Simulation summary

| formula | space group | functional | result |
|---|---|---|---|
| ScCl₃·6H₂O | P2₁/c | r2SCAN+rVV10 | stiffness coefficient c46 1.6 GPa |
| potassium plumbite | P-1 | r2SCAN | stiffness coefficient c45 -0.4 GPa; stiffness coefficient c46 0.2 GPa; stiffness coefficient c56 0.3 GPa |
| GaCoLa₂ | P2₁/m | r2SCAN | stiffness coefficient c46 5.3 GPa |
| Bi₂SrO₄ | C2/m | r2SCAN+rVV10 | stiffness coefficient c46 1.3 GPa |
| Sn₂BaO₃ | C2 | r2SCAN | stiffness coefficient c11 65.1 GPa; stiffness coefficient c12 24.9 GPa; stiffness coefficient c13 36.2 GPa; stiffness coefficient c22 58.3 GPa; stiffness coefficient c23 20.0 GPa; stiffness coefficient c33 87.1 GPa |
| Ti₄Si₂CN | P-3m1 | r2SCAN | stiffness coefficient c11 315 GPa; stiffness coefficient c12 94.2 GPa; stiffness coefficient c13 118 GPa; stiffness coefficient c33 366 GPa; stiffness coefficient c44 159 GPa; stiffness coefficient c14 -1.1 GPa |
| C₁₇H₁₃AgClN₃O₄S | P-1 | r2SCAN+rVV10 | stiffness coefficient c24 0.0 GPa; stiffness coefficient c25 -0.8 GPa; stiffness coefficient c26 -4.7 GPa; stiffness coefficient c34 15.8 GPa; stiffness coefficient c35 -29.2 GPa; stiffness coefficient c36 -6.1 GPa |
| AlGa | P-1 | r2SCAN | stiffness coefficient c44 14.8 GPa; stiffness coefficient c55 13.6 GPa; stiffness coefficient c66 15.1 GPa; stiffness coefficient c14 2.1 GPa; stiffness coefficient c15 -0.3 GPa; stiffness coefficient c16 -0.2 GPa |
| C₁₂H₂₂CoN₄O₆ | P-1 | r2SCAN+rVV10 | stiffness coefficient c24 6.3 GPa; stiffness coefficient c25 -4.3 GPa; stiffness coefficient c26 1.4 GPa; stiffness coefficient c34 -3.7 GPa; stiffness coefficient c35 3.8 GPa; stiffness coefficient c36 -2.6 GPa |
| CoZnSr₂O₂Se₂ | P3m1 | r2SCAN | stiffness coefficient c11 113 GPa; stiffness coefficient c12 51.8 GPa; stiffness coefficient c13 39.7 GPa; stiffness coefficient c33 87.4 GPa; stiffness coefficient c44 32.1 GPa; stiffness coefficient c14 -0.5 GPa |
| Sr6ZnGa | I4/mmm | r2SCAN | stiffness coefficient c11 33.0 GPa; stiffness coefficient c12 11.7 GPa; stiffness coefficient c13 10.7 GPa; stiffness coefficient c33 30.5 GPa; stiffness coefficient c44 11.5 GPa; stiffness coefficient c66 19.0 GPa |
| CaPdCu4 | F-43m | r2SCAN | stiffness coefficient c11 168 GPa; stiffness coefficient c12 85.9 GPa; stiffness coefficient c44 50.2 GPa |